| Compound | Symmetry | System | measured | Functional | Result |
|---|---|---|---|---|---|
| ZnInAlO4 | Cmcm | - | - | DFT (r2SCAN) | magnetization M 0.00 μ_B/atom |
| MnRh4AuGa2 | P4/mmm | - | - | DFT (r2SCAN) | imaginary part of the dielectric constant due to interband transitions at 0.5 eV 38; imaginary part of the dielectric constant due to interband transitions at 0.75 eV 31; imaginary part of the dielectric constant due to interband transitions at 1 eV 31; imaginary part of the dielectric constant due to interband transitions at 1.25 eV 27; imaginary part of the dielectric constant due to interband transitions at 1.5 eV 24; imaginary part of the dielectric constant due to interband transitions at 2 eV 21 |
| InAsS3 | Cmc21 | interstitial H | - | r2SCAN+rVV10 with HSE06 band edges | zero-phonon energy for electron capture at a centre of charge 0 1.03 eV; reorganization energy for electron capture by the q = 0 defect 1.24 eV |
| Ni9Sb2As | P4/mmm | - | - | DFT (r2SCAN) | number of electrons in occupied 4s states per As atom 1.7; As 4s-band center vs. E_F (occupied states) -12.77 eV; number of electrons in occupied 4p states per As atom 3.7; As 4p-band center vs. E_F (occupied states) -5.78 eV |
| SnLa3O | Pm-3m | - | - | DFT (LDA) | Poisson's ratio (Hill) 0.307; longitudinal wave speed c_L in a polycrystal 4.171 km s⁻¹; transverse sound velocity v_t of the polycrystalline aggregate 2.199 km s⁻¹; elastic-constant Debye temperature T_D 251.2 K |
| zinc-blende CdTe | F-43m | +0.8% uniaxial strain along [110] | unstrained CdTe (cubic, F-43m): band gap = 1.45 eV | hybrid DFT (HSE06) | calculated band gap E_g 1.47 eV |
| AlPd5Ni2 | Pbam | - | - | DFT (r2SCAN) | Al quadrupolar coupling constant C_Q (absolute value) 4.92 MHz; highest Al NQR frequency 1.38 MHz |
| ZrNiTeO6 | P-31c | - | - | r2SCAN+U | Zr quadrupolar coupling constant C_Q (absolute value) 46.4 MHz; highest Zr NQR frequency 13.9 MHz; EFG tensor eigenvalue V_zz for Te 2.40 ×10²¹ V/m²; EFG asymmetry parameter η at the Te site 0.00; EFG tensor eigenvalue V_zz for O 11.0 ×10²¹ V/m²; EFG asymmetry parameter η at the O site 0.49 |